First-principles data

Within r2SCAN, K2SiH6 in Fm-3m, #225 is found to have a lowest zone-center optical phonon frequency (negative if imaginary) of 130.1 cm^-1.